According to DFT-r2SCAN, Li4PbCrO6 (C2) has a ΔE to next VB (same spin) of 0.03 eV.
At the DFT-r2SCAN level, NpCs6O6 (R-3, No. 148) shows a ΔE to next VB (same spin) of 0.90 eV and a separation of the valence-band edges of the two spin channels of 0.86 eV.